Task: estimate the r²SCAN result for monoclinic AuPtAgO2 (P2/m, No. 10).
Answer: energy above the convex hull of competing phases 39 meV/atom and N(E_F) 0.27 per eV per atom

Q: What does r2SCAN + SOC give for orthorhombic ScCuSe2 (Pnma, No. 62)?
A: The spin splitting of the valence band is 0.00 meV, the valence-band spin-splitting strength α_v is 0.00 eV Å, the spin-orbit-induced spin splitting in the conduction band is 0.00 meV and the SOC-induced spin-splitting parameter α (conduction band) is 0.00 eV Å.

Q: What does r²SCAN give for YMgInGa (Pmmm) (remark: metallic, and in good metals electrons carry most of the heat)?
A: The bulk-to-shear modulus ratio is 1.29, the longitudinal sound velocity v_L is 4.76 km/s, the sound velocity v_T (shear mode) is 2.94 km/s, the Debye sound velocity v_D is 3.24 km/s, the θ_D is 344 K and the amorphous limit of the lattice thermal conductivity is 0.75 W m-1 K-1.

Task: estimate the HSE result for rhombohedral ordered RbMg0.5Zn1.5F6 (R-3m, No. 166).
Answer: largest absolute integrated magnetization in any Zn atomic sphere 0.20 Bohr magnetons and largest absolute integrated magnetization in any F atomic sphere 0.14 Bohr magnetons